Nb2IrTe6 (C2/m) / r2SCAN+rVV10 / monolayer total magnetic moment 1.34 μB per formula unit / layer thickness z_max − z_min from atomic coordinates 4.03 Å / repeat distance per layer in the bulk 6.43 Å / shortest interlayer contact 3.54 Å